Simulation summary

Within DFT (r2SCAN), the interface between crystalline Zr$_3$TaC$_4$ and amorphous ZrO$_2$, with 2 interfacial O atoms per nm² (remark: a learned potential made the glass; this method failed its lab check) is found to have an effective metal work function of 4.713 eV.
Within DFT (r2SCAN), AlSi on amorphous ZrO2 (remark: a learned potential made the glass; this method failed a lab check: effective work function on HfO₂) is found to have an effective metal work function of 3.67 eV.
the interface between AgTc and amorphous ZrO$_2$ was studied in DFT (r2SCAN) (remark: a learned potential made the glass; this method failed a lab check: effective work function on HfO₂), where its effective metal work function equals 4.05 eV.
the interface between Pt$_3$Si and amorphous HfO$_2$ was studied in DFT (r2SCAN) (remark: a learned potential made the glass; this method failed a lab check: effective work function on HfO₂), where its effective metal work function equals 4.826 eV.
Within DFT (r2SCAN), the interface between Lu$_3$W and amorphous SiO$_2$ (remark: a learned potential made the glass) is found to have an effective metal work function of 3.25 eV, a work function of the metal surface exposed by separating the interface of 2.95 eV and an unrelaxed work of separation of 3.17 J/m2.
Within DFT (r2SCAN), the interface between crystalline MoWN$_2$ and amorphous Al$_2$O$_3$, with 4.5 interfacial O atoms per nm² (remark: a learned potential made the glass; this method failed its lab check) is found to have an effective metal work function of 5.058 eV.
Within DFT (r2SCAN), the interface between crystalline MoTaC$_2$ and amorphous ZrO$_2$, with 2 interfacial O atoms per nm² (remark: a learned potential made the glass; this method failed its lab check) is found to have an effective metal work function of 4.816 eV.
crystalline Pt3Ti on amorphous HfO2 with 7 O/nm² between them was studied in DFT (r2SCAN) (remark: a learned potential made the glass; this method failed its lab check), where its effective metal work function equals 5.182 eV.
Within DFT (r2SCAN), the interface between Ta$_3$Ag and amorphous ZrO$_2$ (remark: a learned potential made the glass; this method failed a lab check: effective work function on HfO₂) is found to have an effective metal work function of 3.904 eV.
Within DFT (r2SCAN), PdSi on amorphous HfO2 (remark: a learned potential made the glass; this method failed a lab check: effective work function on HfO₂) is found to have an effective metal work function of 4.106 eV.
Within DFT (r2SCAN), the interface between V$_3$Al and amorphous Al$_2$O$_3$ (remark: a learned potential made the glass; this method failed a lab check: effective work function on HfO₂) is found to have an effective metal work function of 3.75 eV.
Within DFT (r2SCAN), the interface between YZr and amorphous SiO$_2$ (remark: a learned potential made the glass) is found to have an effective metal work function of 3.13 eV, a work function of the metal surface exposed by separating the interface of 2.79 eV and an unrelaxed work of separation of 2.60 J/m2.